Calculated properties

crystal	symmetry	case	functional	remark	result	measured
In2TeSe4	I4/m	antimony substitutional on tellurium, Δμ at the growth limit of lowest defect ΔH_f	r2SCAN+rVV10 with HSE06 band edges	-	defect formation energy ΔH_D,q (q = +1, E_F = E_V) -0.06 eV; defect formation energy ΔH_D,q (q = 0, E_F = E_V) 1.00 eV; defect formation energy ΔH_D,q (q = -1, E_F = E_V) 2.71 eV	-
Al7Ir4La3	C2/m	-	r²SCAN	-	Re(ε) at 633 nm -3.2; imaginary permittivity ε″ at 633 nm 22	-
PNF2	Cmc2_1	lithium interstitial, Δμ at the growth limit of lowest defect ΔH_f	r2SCAN+rVV10 with HSE06 band edges	further charges may be stable	defect formation energy with E_F halfway between the VBM and CBM 2.79 eV	-
barium chlorophosphate (Ba5(PO4)3Cl)	P6_3/m	-	r²SCAN	-	modulus of hydrostatic compression 66.2 GPa	-
HfGeS	P4/nmm	-	r²SCAN	-	vibrational contribution to the free energy at 50 K 36 meV per atom; vibrational contribution to the free energy at 100 K 33 meV per atom; vibrational contribution to the free energy at 200 K 18 meV per atom; vibrational contribution to the free energy at 298 K -8 meV per atom; vibrational contribution to the free energy at 600 K -129 meV per atom; vibrational contribution to the free energy at 1000 K -349 meV per atom	-
amorphous Ni59Co26Hf15 alloy	-	-	r²SCAN	a learned potential made the glass	density ρ 10.490 g/cm3; formation energy per atom (E_form) -0.125 eV/atom	-
InTaCo2	Fm-3m	-	r²SCAN	-	m(Co) 1.20 Bohr magnetons; m(Ta) -0.13 Bohr magnetons	-
LuC3O6H3	R3m	-	LDA	-	calculated minimum direct energy gap 3.800 eV	-
MoNb10	C2/m	under an applied pressure of 6 GPa	PET-OMat-S (machine-learned potential)	-	volume 17.5 Å³/atom	-
CrSe2O6	P2_1/c	-	r2SCAN+U	-	calculated E_gap 0.59 eV	-
calcium selenate (CaSeO4)	Pmn2_1	-	LDA	doubtful: it includes the strain energy of another functional's geometry	formation enthalpy -1.96 eV/atom	CaSeO4 (phase not stated): formation enthalpy = -265.25 kcal/mol (298 K)
Hf4Si2GeZn	P-6m2	-	r2SCAN+SOC	-	volume 19.7 Å³/atom	-
C14 Os2Pu	-	-	r²SCAN	-	ε_2^inter(3 eV) 21; ε_2^inter(5 eV) 11	-
Ga2Ru3Mn	P-3m1	fixed MnNi3Ga2 cell	r²SCAN	-	lowest zone-center optical phonon frequency (negative if imaginary) 181.3 cm-1	-
Rh9TaPu2(0001) surface	P-3m1	t_film = 13.6 Å	r2SCAN+D3(BJ)-ATM	-	surface energy σ 2.13 J/m^2	-
BaGd2ZnO5	Pnma	-	PBE+D3	-	electronic contribution to the dielectric constant 4.83	-
Bi2Sb(031) surface	Pmma	-	r2SCAN+rVV10	-	E_vac − E_F 4.16 eV	-
TaTiN	P3m1	-	Ziman's formula (on r2SCAN's electron-phonon coupling, with PBEsol's spin-orbit correction)	-	relative increase in electron-phonon resistivity with temperature at room temperature in r²SCAN (spin-orbit correction included, if any) 0.436 % per K	-
γ-CuI	F-43m	(100) surface	r2SCAN+rVV10	-	valence band maximum below the vacuum level 5.21 eV	CuI (F-43m): surface ionisation energy = 6 eV (photoemission threshold)
MnZn2AgSe4	I-42m	T = 300 K	r²SCAN	-	median mean free path of heat carriers 74 nm; κ-weighted median phonon speed 1.7 km s⁻¹; median relaxation time τ of the heat carriers 31 ps	-
Tl2US2F2	C2/m	-	r2SCAN+rVV10	-	electron effective mass m_n* (density of states) 1.8 m₀; N_C (300 K) 6.2e+19 per cm³; separation between the lowest conduction band and the next one of the same spin 0.02 eV; energy separation to the opposite-spin conduction band minimum 0.01 eV; hole mass 0.92 m₀; density-of-states mass m_d* for holes 0.97 m₀	-
L12 Ni3Ge	-	-	HSE06	-	lowest zone-center optical phonon frequency (negative if imaginary) 157.6 cm-1	-
a-As32S68	-	-	r2SCAN+D3	a learned potential made the glass	formation energy per atom (ΔE_f) -0.031 eV/atom	-
SbTeSe	C2/m	-	HSE06	-	calculated smallest direct band-gap energy E_g,dir 0.71 eV; bandgap calculated with spin–orbit coupling (SOC) 0.20 eV; calculated smallest direct gap including spin–orbit coupling (SOC) 0.56 eV	-
NaAu2	Fd-3m	-	r²SCAN	-	median phonon energy weighted by contribution to the resistivity at 77 K 6.8 meV	-
C17H17NO	P2_1	-	r2SCAN + SOC	-	magnitude of the valence-band spin splitting 0.00 meV; energy separation of the spin-split conduction bands 0.00 meV	-
AlGd3C	Pm-3m	-	PBEsol	-	density ρ 7.331 g/cm3; ⟨d_NN⟩ 2.638 Å; unit cell dimension a 4.873 Å; average Gd-site bond length (2 nearest neighbors) 2.436 Å	-
Au3Er3Sb4	I-43d	-	HSE06	4f levels left out	calculated E_gap 0.97 eV	-
MgCu5O8	F-43m	-	r²SCAN	-	spacing between the uppermost valence band and the next one of like spin 0.05 eV	-
(C16H17ONSe)(C16H17O2N)	P1	-	G₀W₀@r2SCAN (with r2SCAN's spin-orbit coupling added)	-	calculated spin-orbit-corrected G0W0 minimum direct gap 4.68 eV; calculated direct QP gap minus fundamental QP gap (G_0W_0, SOC included) 0.00 eV	-
AlCu2Co2Ni	Imm2	fixed IrCo2Cu2Al cell	HSEsol	-	density of electronic states g(E) within roughly 0.2 eV on either side of the Fermi level 0.347 states/eV per atom; DOS spin polarization near E_F -17.14 %; maximum spin magnetic moment on a single atom 2.214 Bohr magnetons	-
Al7Pd4Sr3	C2/m	-	r²SCAN	-	R(450 nm) 44 %; R(550 nm) 53 %; R(633 nm) 56 %; R(650 nm) 58 %	-